[hybrid DFT (HSE06)] MnFe₂Ga (No. 123) (remark: doubtful): cell volume = 55.77 Å³, number of atoms in the cell = 4